## Sr2ScTaO6 (space group P4/mmm)
r2SCAN+D3(BJ)-ATM results
cell volume V: 132.1 Å³
number of atoms in the cell: 10